compound & space group & experiment & functional & remark & ΔE$_{f}$ [eV/atom] \\
\hline
Fe1 Na2 O8 Ra1 V2 & C2/m & - & r2SCAN+U & - & -2.45 \\
Mg1 Pb7 Se8 & C2/m & - & GGA-PBEsol & - & -0.61 \\
Al1 Cu1 & Pm-3m & Al1 Cu1 (C2/m): formation enthalpy -9.5 kcal/mol (298 K) & N12 & - & -0.13 \\
Al1 B2 Mn2 & P4/mbm & - & r²SCAN & - & -0.36 \\
Co1 Fe7 & Pmmm & - & GGA-PBEsol & - & 0.00 \\
Al1 Ge1 Mg1 N3 & Cc & - & r²SCAN & - & -1.03 \\
P4 Ti3 & Pnma & - & optB88-vdW & doubtful: it includes the strain energy of another functional's geometry & -0.90 \\
Fe1 Ga1 Mg1 & Pbcm & - & r²SCAN & - & -0.13 \\